Computed values

1. triclinic CsMnTe2 (No. 2), Mg substitutional on Mn (MgMn), site fraction 1/8: PBEsol+DMFT largest lasting moment of a d shell in the paramagnet 4.314 μB, largest instantaneous moment of a d shell 4.399 μB
2. tetragonal AgSnSeF (No. 129): r2SCAN r2SCAN gap without the coupling 1.22 eV
3. tetragonal BaZn3Ga(100) slab (No. 107), 9.0 Å thick film: HSE06 work function 3.39 eV
4. tetragonal Ba3Hf2Se7 (No. 139): r2SCAN+rVV10 highest mode slope 5.3 cm-1/GPa, highest mode Gruneisen parameter 1.34, least Gruneisen parameter of modes from 50 cm-1 0.8, bulk modulus 58 GPa
5. rhombohedral IrRh3P4S4 (No. 146): PBEsol mean electronic relative permittivity 16.48, long-wavelength refractive index (mean over directions) 4.060
6. orthorhombic ScZnGaSi (No. 47): MACE-MPA-0 (machine-learned potential) lowest optical phonon at the zone centre (negative if imaginary) 103.6 cm⁻¹
7. monoclinic Y2Mo4O15 (No. 14): HSE06 energy of formation -2.45 eV/atom
8. Co7Al12 (P-1): r2SCAN energy of formation -0.39 eV/atom